Computed values

| crystal | symmetry | case | theory | remark | result |
|---|---|---|---|---|---|
| Cs3PtH5 | P4/mbm | Li substituting for Pt, 1 in 4 | r²SCAN | - | net μ_spin per cell 1 μ_B; maximum local spin moment 0.110 μ_B |
| orthorhombic CuO₂Sr | - | manganese substituting for copper, on 1 of 8 sublattice sites | HSE03 | doubtful | net μ_spin per cell 8 μ_B |
| Ga₄GeSe₇ | Pc | antimony substituting for selenium (site 2 of 7), on 1 of 28 sublattice sites | LDA | - | net μ_spin per cell 0.999 μ_B; maximum local spin moment 0.424 μ_B |
| TiS₃ (titanium trisulphide) | P2₁/m | copper substituting for titanium, on 1 of 8 sublattice sites | PBEsol | doubtful | net μ_spin per cell 0.498 μ_B; maximum local spin moment 0.087 μ_B |
| Mn₂Se₄Ti | P1 | iodine substituting for selenium (next to 3 Mn and 1 Ti), on 1 of 20 sublattice sites | HSE06 | doubtful | net μ_spin per cell 49 μ_B; maximum local spin moment 4.493 μ_B |
| GeS (germanium(II) sulfide) | - | neutral germanium vacancy in a sheet, 32-atom simulation cell | r²SCAN | - | net μ_spin per cell 2 μ_B; maximum local spin moment 0.217 μ_B |
| Na2CaGeBr6 | R3 | Se substituting for Br (site 1 of 2), 1 in 18 | rev-vdW-DF2 | - | net μ_spin per cell 1 μ_B; maximum local spin moment 0.227 μ_B |
| CaCu₃O₄ | Cmmm | sulfur substituting for oxygen, 25% S doping | r2SCAN+rVV10 | doubtful: the moment doesn't fit the electron count, so bands are partly filled on this k-mesh | net μ_spin per cell 0.866 μ_B; maximum local spin moment 0.442 μ_B |
| Mg2PbMnO6 | R3 | In substituting for Mg (site 1 of 2), 1 in 8 | AM05 | doubtful | net μ_spin per cell 11 μ_B |
| GaHgITe | - | zinc substituting for gallium in a sheet, on 1 of 9 sublattice sites | r²SCAN | - | net μ_spin per cell 1 μ_B; maximum local spin moment 0.130 μ_B |
| TlSnCl₃ (thallium trichlorostannate) | P1̄ | indium substituting for tin, on 1 of 6 sublattice sites | LDA | - | net μ_spin per cell 0.998 μ_B; maximum local spin moment 0.329 μ_B |
| hexagonal perovskite Ba₅Nb₄O₁₅ | - | phosphorus substituting for oxygen (site 3 of 3), on 1 of 15 sublattice sites | r²SCAN | doubtful: the moment doesn't fit the electron count, so bands are partly filled on this k-mesh | net μ_spin per cell 0.502 μ_B; maximum local spin moment 0.181 μ_B |
| Mg5Ni | P-62m | Co substituting for Ni, 1 in 6 | HSE06 | doubtful | net μ_spin per cell 2.038 μ_B |
| Cu₄O₃ | I4₁/amd | chlorine substituting for oxygen (site 1 of 2), on 1 of 12 sublattice sites | HSE06 | - | net μ_spin per cell 7 μ_B; maximum local spin moment 0.721 μ_B |
| Pt₃S₂Se₆V | - | phosphorus substituting for sulfur (next to 3 Pt) in a sheet, on 1 of 6 sublattice sites | r²SCAN | - | net μ_spin per cell 2 μ_B; maximum local spin moment 1.276 μ_B |
| Ca₂Nb₂O₇ (calcium pyroniobate) | Fd3̄m | silicon substituting for oxygen (next to 4 Ca), on 1 of 28 sublattice sites | PBEsol | doubtful: the moment doesn't fit the electron count, so bands are partly filled on this k-mesh | net μ_spin per cell 2.223 μ_B; maximum local spin moment 0.883 μ_B |
| SnS2 | R-3m | Mn substituting for Sn (site 2 of 2), 1 in 12 | revTPSS | - | net μ_spin per cell 3 μ_B; maximum local spin moment 3.011 μ_B |
| As₂Ga₆InP₅ | R3m | neutral gallium vacancy (site 1 of 6), 42-atom simulation cell | LDA | doubtful | net μ_spin per cell 0.203 μ_B; maximum local spin moment 0.024 μ_B |
| Cu2ZnSiSe4 | Pmn21 | Fe substituting for Zn, 1 in 4 | r²SCAN | - | net μ_spin per cell 4 μ_B; maximum local spin moment 3.348 μ_B |
| Mg₃O₄V | Pm3̄m | neutral oxygen vacancy (next to 6 Mg), 32-atom simulation cell | PBEsol | - | net μ_spin per cell 0.000 μ_B; maximum local spin moment 2.397 μ_B |
| InLa₃NiS₇ | P6₃ | - | SOGGA | - | net μ_spin per cell 4 μ_B; maximum local spin moment 1.209 μ_B |
| In2Se5 | I4/m | neutral In vacancy, 28-atom cell | PBEsol | doubtful: the moment doesn't fit the electron count, so bands are partly filled on this k-mesh | net μ_spin per cell 1.625 μ_B; maximum local spin moment 0.103 μ_B |
| As₄Ga₆InP₃ | R3m | neutral phosphorus on the gallium site (site 4 of 6), 42-atom simulation cell | LDA | - | net μ_spin per cell 0.000 μ_B; maximum local spin moment 0.000 μ_B |